DFT results

Crystal	Space group	System	Method	Remark	Result
rhombohedral Ga$_7$P$_2$As$_3$Sb$_2$	R3m	-	PBEsol	-	theoretical band gap 0.00 eV
tetragonal LaMgNiSn$_2$	P4/nmm	-	r²SCAN	-	resistivity times mean free path along worst axis 71.5 ×10⁻¹⁶ Ω m²
Y3CSb	Cmmm	-	r²SCAN	-	band centre from the Fermi level (filled shells, Sb 5p) -3.29 eV
orthorhombic MnFeGe	Pnma	-	r²SCAN	-	site moments (Mn) 3.11 μB; site moments (Fe) 2.51 μB; site moments (Ge) -0.15 μB
orthorhombic Zn$_3$Cd$_2$In$_2$S$_8$	F222	-3.6% (001) biaxial strain	HSE06	without LO-TO splitting	top optical phonon 347 cm-1
Ti$_{0.633}$Zr$_{0.367}$S$_3$	P2$_1$/m	chemically disordered alloy	r2SCAN+rVV10	-	mean nearest neighbour distances (Ti–S) 2.53 Å; mean nearest neighbour distances (Zr–S) 2.63 Å
triclinic SrVMoO$_6$	P1	evaluated at temperature T = 300 K	r2SCAN+U	-	lattice thermal conductivity (a) 3.8 W/(m K); lattice thermal conductivity (b) 3.6 W/(m K); lattice thermal conductivity (c) 1.9 W/(m K)
orthorhombic Y$_2$BiWO$_8$	Cmmm	-	r²SCAN	-	mean Bader charge (Y) 2.28 e; mean Bader charge (Bi) 2.26 e; mean Bader charge (W) 3.15 e; mean Bader charge (O) -1.25 e